According to r²SCAN, CaPtAl6 (P4/mmm, #123) has a plasma frequency ωp of 5.14 eV, a √⟨v_F²⟩ of 8.03 ×10⁵ m/s, a ρλ of 16.0 ×10⁻¹⁶ Ω m², a plasma frequency along the direction where it is lowest of 4.54 eV, a highest plasma frequency ωp in any direction of 5.42 eV and a resistivity scaling figure of merit ρλ for the best axis of 14.7 ×10⁻¹⁶ Ω m².
According to r²SCAN+U, Ca2NiO4 (I4/mmm, #139) has a plasma frequency ωp of 2.29 eV, a √⟨v_F²⟩ of 2.11 ×10⁵ m/s, a ρλ of 25.5 ×10⁻¹⁶ Ω m², a plasma frequency along the direction where it is lowest of 1.73 eV, a highest plasma frequency ωp in any direction of 2.52 eV and a resistivity scaling figure of merit ρλ for the best axis of 25.1 ×10⁻¹⁶ Ω m².
According to r²SCAN, Sc3RhCu2 (P-3m1) has a plasma frequency ωp of 4.61 eV, a √⟨v_F²⟩ of 4.64 ×10⁵ m/s, a ρλ of 11.2 ×10⁻¹⁶ Ω m², a plasma frequency along the direction where it is lowest of 4.34 eV, a highest plasma frequency ωp in any direction of 4.73 eV and a resistivity scaling figure of merit ρλ for the best axis of 10.5 ×10⁻¹⁶ Ω m².
At the r²SCAN level, Ba6PtAu2In (R3) shows a plasma frequency ωp of 1.49 eV, a √⟨v_F²⟩ of 2.39 ×10⁵ m/s, a ρλ of 55.4 ×10⁻¹⁶ Ω m², a plasma frequency along the direction where it is lowest of 1.49 eV, a highest plasma frequency ωp in any direction of 1.50 eV and a resistivity scaling figure of merit ρλ for the best axis of 53.3 ×10⁻¹⁶ Ω m².
According to r²SCAN, Pd3Pt4In (I4/mmm, #139) has a plasma frequency ωp of 4.61 eV, a √⟨v_F²⟩ of 3.30 ×10⁵ m/s, a ρλ of 9.80 ×10⁻¹⁶ Ω m², a plasma frequency along the direction where it is lowest of 3.18 eV, a highest plasma frequency ωp in any direction of 5.17 eV and a resistivity scaling figure of merit ρλ for the best axis of 8.17 ×10⁻¹⁶ Ω m².
At the r²SCAN level, Lu5Pd2In4 (Pbam, #55) shows a plasma frequency ωp of 3.17 eV, a √⟨v_F²⟩ of 4.19 ×10⁵ m/s, a ρλ of 22.6 ×10⁻¹⁶ Ω m², a plasma frequency along the direction where it is lowest of 1.98 eV, a highest plasma frequency ωp in any direction of 4.44 eV and a resistivity scaling figure of merit ρλ for the best axis of 13.2 ×10⁻¹⁶ Ω m².
At the r²SCAN level, Pd2Au3Sn2 (C2/m, #12) shows a plasma frequency ωp of 5.37 eV, a √⟨v_F²⟩ of 8.08 ×10⁵ m/s, a ρλ of 14.7 ×10⁻¹⁶ Ω m², a plasma frequency along the direction where it is lowest of 5.13 eV, a highest plasma frequency ωp in any direction of 5.76 eV and a resistivity scaling figure of merit ρλ for the best axis of 13.2 ×10⁻¹⁶ Ω m².
At the r²SCAN level, FeNi14Si (P4/mmm, #123) shows a plasma frequency ωp of 4.62 eV, a √⟨v_F²⟩ of 2.76 ×10⁵ m/s, a ρλ of 9.72 ×10⁻¹⁶ Ω m², a plasma frequency along the direction where it is lowest of 4.55 eV, a highest plasma frequency ωp in any direction of 4.66 eV and a resistivity scaling figure of merit ρλ for the best axis of 9.33 ×10⁻¹⁶ Ω m².
At the r²SCAN level, CuAg2 (P4/nmm, #129) shows a plasma frequency ωp of 8.26 eV, a √⟨v_F²⟩ of 12.4 ×10⁵ m/s, a ρλ of 9.22 ×10⁻¹⁶ Ω m², a plasma frequency along the direction where it is lowest of 8.09 eV, a highest plasma frequency ωp in any direction of 8.60 eV and a resistivity scaling figure of merit ρλ for the best axis of 9.15 ×10⁻¹⁶ Ω m².
According to r²SCAN, LaMgPt4Al2 (R-3m, #166) has a plasma frequency ωp of 4.81 eV, a √⟨v_F²⟩ of 6.45 ×10⁵ m/s, a ρλ of 15.0 ×10⁻¹⁶ Ω m², a plasma frequency along the direction where it is lowest of 3.62 eV, a highest plasma frequency ωp in any direction of 5.31 eV and a resistivity scaling figure of merit ρλ for the best axis of 12.8 ×10⁻¹⁶ Ω m².
According to r²SCAN+U, CaCu3Mn2Ru2O12 (C2/m) has a plasma frequency ωp of 1.59 eV, a √⟨v_F²⟩ of 2.61 ×10⁵ m/s, a ρλ of 54.9 ×10⁻¹⁶ Ω m², a plasma frequency along the direction where it is lowest of 1.16 eV, a highest plasma frequency ωp in any direction of 1.87 eV and a resistivity scaling figure of merit ρλ for the best axis of 42.3 ×10⁻¹⁶ Ω m².
At the r²SCAN level, Sr2CuIn8 (P4/mmm) shows a plasma frequency ωp of 5.53 eV, a √⟨v_F²⟩ of 8.16 ×10⁵ m/s, a ρλ of 14.0 ×10⁻¹⁶ Ω m², a plasma frequency along the direction where it is lowest of 4.52 eV, a highest plasma frequency ωp in any direction of 5.97 eV and a resistivity scaling figure of merit ρλ for the best axis of 12.4 ×10⁻¹⁶ Ω m².